Simulation summary

The (11-1) surface of Ca<sub>5</sub>Cu<sub>2</sub> (C2/c) was studied in r2SCAN, where its work function φ equals 2.82 eV. Within r2SCAN, the (100) surface of Ni<sub>2</sub>CuZn<sub>3</sub> (P4/mmm) (outermost layer 3 Zn, subsurface Ni<sub>2</sub>Cu) is found to have a work function φ of 3.64 eV. The (0001) surface of Ba<sub>2</sub>Hf<sub>2</sub>Ta<sub>13</sub>O<sub>32</sub> (R-3) was studied in r2SCAN, where its work function φ equals 4.32 eV. Within HSE06, the (0001) surface of Rh2Cu2Zn3 (R-3m) (18.1 Å film) is found to have a work function φ of 4.50 eV.